First-principles data

Formula  Space group  System  Theory  Remark  Result
Y2Co3ZnGe4  #115  -  r2SCAN  -  field gradient Vzz (Y) 3.13 ×10²¹ V/m²; field gradient's asymmetry (Y) 0.39; field gradient Vzz (Zn) 0.33 ×10²¹ V/m²; field gradient's asymmetry (Zn) 0.00; quadrupole coupling size (Zn) 0.961 MHz; highest NQR line (Zn) 0.288 MHz
Fe2CoZn  #123  -  r2SCAN  -  site moments (Fe) 2.79 μB; site moments (Co) 1.84 μB; site moments (Zn) -0.09 μB
ScHf4Se8  #166  -  r2SCAN  -  shear modulus 40.5 GPa; Young's modulus 98.9 GPa; Poisson ratio 0.22; density 7.51 g/cm³; hydrostatic bulk modulus 57.8 GPa; universal anisotropy index 0.52
Ge2SSe  Pmc21  sheet, 3 layers  SCAN  -  hole mass (harmonic mean over directions) 0.435 m_e
Pt8Cu2Sn  #12  119Sn nuclear gamma resonance (NGR) spectrum  r2SCAN  -  isomer shift against CaSnO3 or SnO2 (Sn) 1.11 mm/s; quadrupole splitting (Sn) -0.40 mm/s; field gradient Vzz (Sn) 4.44 ×10²¹ V/m²; field gradient's asymmetry (Sn) 0.74
TlGa4AlSb6  #156  -  r2SCAN  -  density 5.670 g/cm³; mean distance to the nearest neighbour 2.675 Å; lattice constant a 4.402 Å; lattice constant c 21.65 Å; mean distance from the Tl site to its 4 nearest neighbours 2.816 Å
MgSi2Se5  #1  -  r²SCAN+rVV10  -  density 3.87 g/cm³; energy above competing phases 32 meV/atom; cohesive energy 3.85 eV/atom
B4PAsSb2  #25  at p = 3 GPa  r2SCAN  without LO-TO splitting  highest zone-center phonon frequency 724 cm⁻¹
ZrTi5  #189  -  r2SCAN  -  permittivity at 633 nm (ε1) -0.02; permittivity at 633 nm (ε2) 31
C9H10HoNO9  #2  -  r²SCAN+rVV10  -  elastic constant (C45) -5.8 GPa; elastic constant (C46) 0.4 GPa; elastic constant (C56) -2.2 GPa
ZrZnGaAl  #47  -  r2SCAN  -  states at the Fermi level 0.22 per eV per atom
Al2GeSb2  #4  -  r²SCAN+rVV10  -  formation energy -0.1 eV per atom
Ba2AuIn7  P-4m2  -  r2SCAN  -  width of hyperbolic range 0.00 eV; mean interband ε2 from 800 to 2500 nm 27
ordered InSe0.75S0.25  #6  atomically thin sheet, 1 layer thick  HSE06+D3  doubtful  surface electron affinity 4.1 eV
C14H26CuO20S2  P-1  -  r²SCAN+rVV10  -  hole mass (along a) 5.2 m_e
CaZrPb2O6  #99  -  PBEsol  -  mean electron effective mass 0.29 electron masses
BaThBr6  Pmma  interstitial Ba  r²SCAN+rVV10 with HSE06 band edges  further charges may be stable  zero phonon line (hole capture at charge +1) 3.03 eV; relaxation energy (hole capture at charge +1) 0.57 eV; mean phonon energy (hole capture at charge +1) 18 meV; lower bound on the Huang Rhys factor (hole capture at charge +1) 31.4; classical barrier to nonradiative capture (hole capture at charge +1) 2.68 eV; emission peak if radiative (hole capture at charge +1) 2.46 eV
NiRu4Ir5  #123  -  r²SCAN + SOC  -  orbital moments (spins along c, Ni) 0.048 μB
MnScInAlO6  #157  -  r2SCAN  the magnetic order is undecided  net magnetic moment 0.1 μB per atom
CaEu2V2O8  #166  -  r²SCAN shifted to the HSE06 gap  -  refractive index at long wavelengths 2.48; electronic permittivity 6.17; refractive index at 589 nm 2.62; birefringence at long wavelengths 0.419; birefringence at 589 nm 0.894; onset of direct absorption at 1 per μm 1.66 eV
HfTa3P2  #107  -  PET-OMAD-S (machine-learned potential)  -  lowest optical phonon at the zone centre (negative if imaginary) 78.01 cm⁻¹
SrPt2  #227  -  r2SCAN  -  volume 20 Å³ per atom
tetragonal NaBH4  #137  -  BEEF-vdW  in the model cell's axes, which needn't be the real crystal's  elastic constant C11 36.4 GPa; elastic constant C12 5.2 GPa; elastic constant C13 12.1 GPa; elastic constant C33 42.5 GPa; elastic constant C44 9.5 GPa; elastic constant C66 5.0 GPa
CaBiF5  P21/c  -  r2SCAN  -  mean Bader charge (Ca) 1.71 e; mean Bader charge (Bi) 2.25 e; mean Bader charge (F) -0.79 e